HSE06 with spin-orbit coupling gives monoclinic GaCdAgTe3 (Cm, No. 8) a share of the conduction edge's spins on one axis in HSE06 of 58 %, a spin splitting at the conduction edge in HSE06 of 2 meV, a band gap with spin-orbit coupling in HSE06 of 0.69 eV, a share of the valence edge's spins on one axis in HSE06 of 66 %, a spin splitting at the valence edge in HSE06 of 9 meV and a Rashba coefficient of the conduction edge in HSE06 of 0.34 eV Å.